Computed values

- Cs9Au2 (No. 148): r²SCAN unit cell volume (hexagonal axes, 33 atoms) 3180 Å³
- NbAl3 (No. 194): GGA-PBEsol unit cell volume 125.9 Å³, number of formula units Z 2